Crystal & Symmetry & Theory & Remark & Result \\
\hline
rhombohedral CaMgSbI & R$\bar{3}$m, #166 & DFT-LDA & - & unit cell volume (hexagonal axes) 752.2 Å³; number of formula units Z 6 \\
orthorhombic BaTc$_4$Si$_2$ & Cmmm, #65 & DFT (PBE) & - & unit-cell volume 268.7 Å³; number of formula units Z 2; volume per atom 19.19 Å³ \\
ScZr2MgN & P4/mmm & rev-vdW-DF2 & - & volume of the unit cell 90.70 Å³; number of atoms in the cell 5 \\
orthorhombic Ti$_3$TaNi$_2$ & Fmm2, #42 & EAM (force field) & - & unit-cell volume (24 atoms) 367.4 Å³; volume per atom 15.31 Å³ \\
trigonal Y$_3$Sb$_2$Te & P$\bar{3}$m1, #164 & r2SCAN meta-GGA & - & cell volume 178.7 Å³; number of atoms in the cell 6; volume per atom 29.79 Å³ \\
orthorhombic TiNiAl$_2$ & Cmcm, #63 & MEAM (force field) & doubtful: it relaxed to a cell whose proportions differ from the given one's by over 8% & volume of the conventional unit cell 231.5 Å³; number of formula units Z 4 \\
rhombohedral LaPd$_2$Si & R$\bar{3}$m, #166 & PET-OMAD-S (machine-learned potential) & - & conventional cell volume (hexagonal axes, Z = 3) 236.4 Å³; volume per atom 19.70 Å³ \\
tetragonal Ti$_2$GeAs$_3$ & P$\bar{4}$m2, #115 & SG4 & - & unit cell volume 97.28 Å³; number of formula units Z 1; volume per atom 16.21 Å³ \\